First-principles data

Formula; Symmetry; Functional; Result
AsIn4Sb3; P-43m, no. 215; r²SCAN; "conventional cell volume 268.1 Å³; number of formula units Z 1"
Ca2Ge3Ir4Zn; P-4m2, no. 115; r²SCAN; conventional cell volume (Z = 1) 178.3 Å³
B3HO5; Cmc2_1, no. 36; GGA-PBE; "conventional cell volume 260.3 Å³; number of atoms in the cell 36; volume per atom 7.230 Å³"
Zn5S2Te3; I-4m2; LAK; "conventional cell volume 517.8 Å³; number of formula units Z 2"
Y2ScAlN4; P2/m; RPBE; "conventional cell volume 101.5 Å³; number of formula units Z 1"
AlMnV4; P4/mmm, no. 123; r2SCAN+rVV10; "conventional cell volume 77.65 Å³; number of atoms in the cell 6; volume per atom 12.94 Å³"
Ag7Br48Cs16MgNd8; Fm-3m, no. 225; HSEsol; "conventional cell volume 11590 Å³; number of formula units Z 4"
Cd2PbSeTe2; Imm2, no. 44; r²SCAN; "conventional cell volume 441.4 Å³; number of formula units Z 2"
ordered In0.75Al0.25P; P-43m, no. 215; HSE; "conventional cell volume 194.1 Å³; number of atoms in the cell 8; volume per atom 24.26 Å³"
InNiSc2; P4/mmm, no. 123; r²SCAN; conventional cell volume (Z = 1) 76.15 Å³
Cu2CdIn2Se5; Cm; r²SCAN; conventional cell volume (20 atoms) 508.0 Å³
monoclinic AsGe; -; r2SCAN+rVV10; "conventional cell volume (24 atoms) 566.2 Å³; volume per atom 23.59 Å³"
Ag2BaCaF2Te2; P4mm, no. 99; GGA-PBEsol; "conventional cell volume 176.2 Å³; number of formula units Z 1"
OSe2SrV; C2/m, no. 12; r²SCAN; conventional cell volume (20 atoms) 390.8 Å³
TiMo3; Fm-3m; LDA; "conventional cell volume 237.6 Å³; number of formula units Z 4"
ordered CdS0.25Se0.5Te0.25; P3m1, no. 156; PET-OMAD-S (machine-learned potential); "conventional cell volume 229.6 Å³; number of atoms in the cell 8; volume per atom 28.70 Å³"
beta-Fe2O5P; -; r²SCAN; "conventional cell volume (Z = 4) 357.4 Å³; volume per atom 11.17 Å³"
VGeP; P4/nmm; HSE; conventional cell volume (Z = 2) 83.20 Å³
Fe2I8Sc; C2/m, no. 12; r2SCAN+U+rVV10; "conventional cell volume 1694 Å³; number of atoms in the cell 44"
Ni2S4Tl2U; C2/m, no. 12; r²SCAN; "conventional cell volume 397.6 Å³; number of atoms in the cell 18"
Al5GaHf2; C222, no. 21; r²SCAN; "conventional cell volume 270.2 Å³; number of formula units Z 2"
AgInMnPd; F-43m, no. 216; revPBE; "conventional cell volume 285.2 Å³; number of formula units Z 4; volume per atom 17.83 Å³"
zinc-blende AsIn; -; r2SCAN+rVV10; conventional cell volume (8 atoms) 225.0 Å³
O4Sn2Ti; P4_2/mbc, no. 135; r2SCAN+rVV10; "conventional cell volume 424.5 Å³; number of atoms in the cell 28; volume per atom 15.16 Å³"
Bi2TeY3; Immm, no. 71; r²SCAN; "conventional cell volume 370.1 Å³; number of atoms in the cell 12"
Au2HgSiTe4; I-4, no. 82; r2SCAN+rVV10; "conventional cell volume 501.6 Å³; number of atoms in the cell 16"
Xe; P63/mmc; PBEsol+D3(BJ); "conventional cell volume 106.2 Å³; number of atoms in the cell 2"
ErMgZn2; Fm-3m, no. 225; r²SCAN; conventional cell volume (Z = 4) 303.5 Å³
Hf2O6Zr; Immm, no. 71; SevenNet-l3i5+D3(BJ) (machine-learned potential); conventional cell volume (Z = 2) 196.1 Å³
CuLi2NiO4; P2/m, no. 10; GGA-PBEsol; conventional cell volume (Z = 1) 68.07 Å³
Nb2S4Se2W; P-6m2, no. 187; rev-vdW-DF2; "conventional cell volume 180.6 Å³; number of formula units Z 1"
zinc-blende AlP; F-43m; SCAN; conventional cell volume (Z = 4) 163.4 Å³